DFT results

[r2SCAN meta-GGA] rutile TiO₂, calcium diffusing interstitially, +2 charge state (remark: The test that the top is a first-order saddle didn't settle): migration barrier along [0 0 1] = 1.29 eV, upper limit of the migration energy for three-dimensional diffusion = 1.59 eV
[vdW-DF] TiTaW₆ (Amm2, orthorhombic): calculated bandgap energy = 0.00 eV
[DFT (PBEsol)] CsAlS₂ (C2/c, monoclinic): static k value = 7.9
[r²SCAN+U+rVV10] KNa₂MnBr₆ (P1, triclinic): convex hull distance ΔE_hull = 95 meV atom⁻¹, calculated density = 3.43 g/cm3
[r²SCAN + SOC] Sr₂P₂Se₆ (P2₁/c, monoclinic), free holes: thermopower at 900 K for a doping level of 1e+18 cm⁻³ = 757 μV/K, thermopower at 900 K for a doping level of 1e+19 cm⁻³ = 558 μV/K, thermopower at 900 K for a doping level of 1e+20 cm⁻³ = 360 μV/K, thermopower at 900 K for a doping level of 1e+21 cm⁻³ = 165 μV/K
[r2SCAN meta-GGA] LaSi₃N₅ (P2₁2₁2₁, orthorhombic): root mean square displacement (RMSD) of N along the crystallographic a axis at 298 K = 0.068 angstrom, RMS atomic displacement (N, b axis, 298 K) = 0.070 angstrom, √⟨u_c²⟩ of N at 298 K = 0.073 angstrom
[r2SCAN meta-GGA] Eu4Os6O19 (I23), 189Os Mössbauer spectrum: Os isomer shift relative to a ¹⁸⁹Ir source = -0.04 mm/s
[DFT (PBEsol)] ZrInZn₂ (I-4m2, tetragonal): mean density of states in a window of roughly ±0.2 eV centred on E_F = 0.758 states/eV per atom, mean Fermi speed = 4.399 10⁵ m/s, polycrystalline shear modulus in the Voigt-Reuss-Hill approximation = 26.92 GPa, polycrystalline Young's modulus (Hill) = 73.75 GPa, elastic stiffness coefficient c11 = 127.3 GPa, elastic stiffness coefficient c12 = 93.83 GPa
[r²SCAN+rVV10] MgHfO₃ (R-3, rhombohedral): magnetization M = 0.00 μB per atom
[r²SCAN + SOC] Na₅SiAs₃ (P2₁/c, monoclinic): hole-band spin splitting = 0.00 meV, linear spin-splitting coefficient for holes = 0.00 eV Å, conduction-band spin splitting = 0.00 meV, SOC-induced spin-splitting parameter α (conduction band) = 0.00 eV Å
[derived from the RPA on the spins' coupling (on r²SCAN+U's orbitals)] Ac2CuFeO6 (I4/m): unsigned energy separation between parallel spin alignment and the most energetically favourable other spin arrangement (RPA) = 508 meV per magnetic atom
[SevenNet-0 (machine-learned potential)] FeRhS₄ (P2₁/c, monoclinic): heat of formation = -0.43 eV per atom
[r²SCAN+rVV10] Ni₂AuSn₄ (10-11) surface (R-3m, rhombohedral), 7.2 Å thick film: mean density of states in a window of roughly ±0.2 eV centred on E_F = 0.400 states/eV per atom
[r2SCAN meta-GGA] FeCoPd₂As₂ (P-4m2, tetragonal) (remark: doubtful): mean density of states in a window of roughly ±0.4 eV centred on E_F = 0.442 states/eV per atom, spin polarisation near the Fermi level = -22.21 %, polycrystalline shear modulus in the Voigt-Reuss-Hill approximation = 30.53 GPa, polycrystalline Young's modulus (Hill) = 85.32 GPa, elastic stiffness coefficient c11 = 187.3 GPa, elastic stiffness coefficient c12 = 98.66 GPa
[DD-RSH-CAM] SrCuTeF (P4/nmm, tetragonal), vacant fluorine site (Vac_F): (0/+1) CTL above the VBM = 1.58 eV, (0/+1) CTL below the CBM = 1.66 eV, (-1/0) CTL above the VBM = 2.83 eV, (-1/0) CTL below the CBM = 0.41 eV
[r²SCAN+rVV10] YAtBr₂ (C2/m, monoclinic): convex hull distance ΔE_hull = 5 meV atom⁻¹, calculated density = 4.96 g/cm3, ΔE_f with SOC = -1.806 eV per atom
[PBEsol + SOC] rock-salt ThC (Fm-3m): ħω_p = 3.8 eV, rms electron speed at E_F = 0.37 ×10⁶ m/s, ħω_ln = 27 meV, coupling-weighted RMS phonon energy = 32 meV, product λ⟨ω²⟩ of electron-phonon coupling strength and mean-square phonon energy = 910 meV², phonon energy at 50% of the integrated e-ph coupling strength λ = 33 meV
[AM05+U] LuBiV₂O₈ (I-4, tetragonal) (remark: doubtful): CBM effective mass = 3.00 mₑ
[r2SCAN meta-GGA] CsCd₂ (Imma, orthorhombic): ρ × λ (worst axis) = 34.9 ×10⁻¹⁶ Ω m²
[HSE06 + SOC] AlSiCN (P3m1, trigonal), free holes: thermopower at room temperature for a doping level of 1e+18 cm⁻³ = 595 μV/K, thermopower at room temperature for a doping level of 1e+19 cm⁻³ = 398 μV/K, thermopower at room temperature for a doping level of 1e+20 cm⁻³ = 209 μV/K, thermopower at room temperature for a doping level of 1e+21 cm⁻³ = 69 μV/K
[r2SCAN meta-GGA] BaSrPdAg (F-43m, cubic): Ba 5p PDOS per atom integrated over occupied states = 6.0, occupied Ba 5p band center relative to the Fermi level = -13.98 eV, Pd 4d PDOS per atom integrated over occupied states = 9.7, occupied Pd 4d band center relative to the Fermi level = -2.50 eV, Ag 4d PDOS per atom integrated over occupied states = 9.9, occupied Ag 4d band center relative to the Fermi level = -5.10 eV
[PBE0] sapphire (Al₂O₃), copper at an interstitial site complexed with nitrogen incorporated on the oxygen sublattice (Cuᵢ–N_O): (+2/+3) CTL above the VBM = 1.01 eV, (+1/+2) CTL above the VBM = 1.98 eV, (0/+1) CTL above the VBM = 4.19 eV
[HISS] ZrNbAs (I4/mmm, tetragonal), ε_biax = -0.8% in the (001) plane: calculated bandgap energy = 0.00 eV
[HSE06 hybrid DFT] InGa₃Sb₂As₂ (P3m1, trigonal), +3.6% axial strain in the [1-100] direction: calculated bandgap energy = 0.00 eV
[DFT (PBEsol)] SiSn (P3m1), +2.4% biaxial strain in the (10-10) plane, other dimensions held: calculated bandgap energy = 0.00 eV
[r2SCAN meta-GGA] Sc₈C₃Se₂ (C2/m, monoclinic): Sc 3d PDOS per atom integrated over occupied states = 1.8, occupied Sc 3d band center relative to the Fermi level = -2.22 eV, C 2p PDOS per atom integrated over occupied states = 3.5, occupied C 2p band center relative to the Fermi level = -2.54 eV, Se 4p PDOS per atom integrated over occupied states = 4.7, occupied Se 4p band center relative to the Fermi level = -4.78 eV
[r2SCAN meta-GGA] FeOsZn (P4/nmm): N(E_F) with SOC = 0.40 per eV per atom, atomization energy per atom with SOC = 4.53 eV per atom
[DFT (PBEsol)] Pd₃Se₂ (R32, rhombohedral), neutral palladium-on-selenium antisite defect (Pd_Se), 45-atom supercell: mean density of states in a window of roughly ±0.4 eV centred on E_F = 0.493 states/eV per atom
[r²SCAN + SOC] zinc-blende InSb (F-43m), holes (remark: The undoped crystal's own electrons and holes change the coefficient by 10 μV/K or more up to 10¹⁹ per cm³ at 300 K, up to 10¹⁹ at 600 K and up to 10¹⁹ at 900 K, and the second set's often at heavier doping and lower temperature too. Those values, of which some even have their sign reversed, hang on the gap, and on giving electrons and holes the same relaxation time. r2SCAN can close a real gap. HSE06 gives these bands a gap of 0.12 eV): peak τ-scaled power factor σS²/τ at room temperature = 3.9 ×10¹⁰ W/(m K² s), peak τ-scaled power factor σS²/τ at 600 K = 16 ×10¹⁰ W/(m K² s), peak τ-scaled power factor σS²/τ at 900 K = 34 ×10¹⁰ W/(m K² s)
[HSE06 + SOC] Pd₃Bi₂S₂ (C2/m, monoclinic): intrinsic Seebeck coefficient at room temperature with DOS scattering = -10 μV/K, intrinsic Seebeck coefficient at 600 K with DOS scattering = -13 μV/K, intrinsic Seebeck coefficient at 900 K with DOS scattering = -13 μV/K
[r2SCAN meta-GGA] MgGe₂O₅ (C2/c, monoclinic): electron effective mass along a direction 10° from [100] = 0.34 mₑ, electron mass transverse to that direction = 0.33 mₑ
[r²SCAN+rVV10 shifted to the HSE06 gap] Fr2US3 (C2/m): principal refractive index at 589 nm (axis nearly normal to the ab plane) = 2.11, refractive index n along [010] at λ = 589 nm = 2.23, real part of the refractive index at 589 nm with the electric field 7° off the a axis = 2.29